First-principles data

Boltzmann equation in PET-MAD, on a structure that the potential relaxed and DFT didn't predicts that Na₂TiGeO₅ [P4/nmm, no. 129] (temperature: 300) has an average fractional linewidth Γ/ω at T = 300 K from the phonon BTE with an ML potential of 8.45 %.